Calculated properties

Compound & Symmetry & System & Method & Result \\
\hline
D022 VNi₃ & - & - & r2SCAN meta-GGA & plasma energy (a) 3.9 eV; plasma energy (c) 3.9 eV \\
CaHAt & P4/nmm, tetragonal & - & HSE06 hybrid DFT & calculated band gap 3.6 eV \\
Th2BeSi & R3m & - & r2SCAN meta-GGA & shear modulus 36 GPa; Young's modulus 91 GPa \\
Au₆Sn₂Sb & C2/m, monoclinic & - & r2SCAN meta-GGA & mean Bader charge (Au) -0.39 e; mean Bader charge (Sn) 0.85 e; mean Bader charge (Sb) 0.61 e \\
Ba₃P₂Se₈ & P2₁/c, monoclinic & Na at the Ba position, 4e (0.42, 0.52, 0.33), under optimal growth conditions for forming this defect & r2SCAN+rVV10 with HSE06 band edges & formation energy with Fermi level at valence band top (charge +1) 0.80 eV; formation energy with Fermi level at valence band top (charge 0) 0.92 eV; formation energy with Fermi level at valence band top (charge -1) 1.28 eV \\
Au₃In₂Sn & Immm, orthorhombic & - & r2SCAN meta-GGA & states at the Fermi level 0.36 per eV per atom \\
ZrNiAs₂ & P4/nmm, tetragonal & - & r2SCAN meta-GGA & mean Bader basin volume (Zr) 13.8 Å³; mean Bader basin volume (Ni) 11.7 Å³; mean Bader basin volume (As) 19.8 Å³ \\
Fr₂AgBr₄ & I4/mmm, tetragonal & - & r2SCAN+rVV10 & states at the Fermi level per eV per atom of its element (Ag 4d) 0.81; states at the Fermi level per eV per atom of its element (Br 4p) 0.56 \\